DFT results

When Li₂Al₂Te₃Se (C2, #5) is calculated with r²SCAN+rVV10, the formation energy from the elements is -0.92 eV/atom.
When Pb2DyTaO6 (R3) is calculated with GGA-PBEsol, the formation energy from the elements is -2.42 eV/atom.